First-principles data

compound  space group  system  method  result  experiment
NiPtIr2Si4  Pm, #6  -1% biaxial strain parallel to (100)  DFT (PBEsol)  density of states N(E) averaged over approximately EF ± 0.2 eV 0.239 states/eV per atom; energy difference ΔE with respect to the unstrained lattice 3.390 meV atom⁻¹; average in-plane stress (σxx + σyy)/2 (tensile > 0) -3.816 GPa  -
ZnSc3C  Pm-3m, #221  -  r2SCAN meta-GGA  density of states N(E) averaged over approximately EF ± 0.2 eV 1.176 states/eV per atom  -
MoTiN2  P-6m2, #187  -  DFT (PBEsol)  density of states N(E) averaged over approximately EF ± 0.2 eV 0.343 states/eV per atom; Fermi-surface average of vF 2.083 10⁵ m/s; Voigt–Reuss–Hill shear modulus 228.6 GPa; Hill-averaged Young's modulus 557.9 GPa; elastic stiffness coefficient c11 616.8 GPa; elastic stiffness coefficient c12 204.8 GPa  -
Al3Rh  Pm-3m, #221  -  DFT (PBE)  density of states N(E) averaged over approximately EF ± 0.2 eV 0.328 states/eV per atom; Fermi-surface average of vF 5.920 10⁵ m/s; Voigt–Reuss–Hill shear modulus 44.27 GPa; Hill-averaged Young's modulus 119.9 GPa; elastic stiffness coefficient c11 202.9 GPa; elastic stiffness coefficient c12 103.9 GPa  -
CdTi2  I4/mmm, #139  -0.8% biaxial strain parallel to (001)  PW91  density of states N(E) averaged over approximately EF ± 0.2 eV 0.615 states/eV per atom; Fermi-surface average of vF 2.992 10⁵ m/s  -
3R-calcium disilicide  -  -  WC  density of states N(E) averaged over approximately EF ± 0.2 eV 0.248 states/eV per atom; Fermi-surface average of vF 4.073 10⁵ m/s  -
WSi  P-6m2, #187  -  r2SCAN meta-GGA  density of states N(E) averaged over approximately EF ± 0.2 eV 0.308 states/eV per atom; Fermi-surface average of vF 5.059 10⁵ m/s  -
InCoNi  P6_3/mmc, #194  -  DFT (PBEsol)  density of states N(E) averaged over approximately EF ± 0.2 eV 1.293 states/eV per atom; spin polarization ratio near the Fermi energy -48.61 %; largest atomic spin magnetic moment 0.819 Bohr magnetons  -
GaGeN2  P6_3/mmc, #194  -  r2SCAN meta-GGA  density of states N(E) averaged over approximately EF ± 0.2 eV 0.335 states/eV per atom  -
Al  Fm-3m  at 5 GPa  DFT (PBE)  density of states N(E) averaged over approximately EF ± 0.2 eV 0.372 states/eV per atom; Fermi-surface average of vF 14.80 10⁵ m/s; Voigt–Reuss–Hill shear modulus 42.44 GPa; Hill-averaged Young's modulus 111.6 GPa; elastic stiffness coefficient c11 147.9 GPa; elastic stiffness coefficient c12 77.06 GPa  Al (Fm-3m) at ambient pressure: shear modulus 25 GPa, Young's modulus 71 GPa (350 K); Al (fcc, Fm-3m) at ambient pressure: C11 108 GPa (single crystal, 298 K), C12 62 GPa
NbSeTe  P6_3mc, #186  2D form, N = 3 layers  DFT-LDA  density of states N(E) averaged over approximately EF ± 0.2 eV 1.033 states/eV per atom  -
Al3Au  P6_3/mmc, #194  -  MS2  density of states N(E) averaged over approximately EF ± 0.2 eV 0.441 states/eV per atom  -
Al2Ta3TiC2  P3m1, #156  at the lattice parameters of TiW3Al2C2  BLYP  density of states N(E) averaged over approximately EF ± 0.2 eV 0.322 states/eV per atom  -
titanium nitride  -  -  DFT (PBEsol)  density of states N(E) averaged over approximately EF ± 0.2 eV 0.401 states/eV per atom; Fermi-surface average of vF 7.362 10⁵ m/s; unscreened plasma energy averaged over polarisation directions 7.915 eV; orientation-averaged ρλ product 5.963 10⁻¹⁶ Ω m²  plasma energy 7 eV
VTaS5  Pm, #6  at 2.5 gigapascals  DFT (PBE)  density of states N(E) averaged over approximately EF ± 0.2 eV 0.430 states/eV per atom  -
AlNi  R-3m  -  DFT (PBE)  density of states N(E) averaged over approximately EF ± 0.2 eV 0.405 states/eV per atom; Fermi-surface average of vF 6.290 10⁵ m/s  -